Calculated properties

Crystal	Space group	Functional	net magnetic moment μ [μB/atom]
rhombohedral LuHCl2	R3m, #160	r2SCAN+rVV10	0.0